crystal  symmetry  theory  ΔHf [eV atom⁻¹]
CaMnSiO₄  Cmcm, no. 63  r2SCAN+U  -2.94